DFT results

Crystal & Symmetry & Method & Result \\
\hline
ordered Hg₀.₈Zn₀.₂S & I-4m2 & vdW-DF-cx & cell volume V 480.3 Å³; number of atoms in the cell 20; volume per atom 24.02 Å³ \\
In₂AuCl₃ & P-3m1 & PET-MAD-S 1.6 (machine-learned potential) & volume of the unit cell 167.4 Å³; number of formula units Z 1 \\
Mg4CdHgAs4 & Pm & vdW-DF-cx & cell volume 219.8 Å³; number of atoms in the cell 10; volume per atom 21.98 Å³ \\
orthorhombic Ti₃Sn & - & r2SCAN meta-GGA & cell volume V 288.2 Å³; number of atoms in the cell 16 \\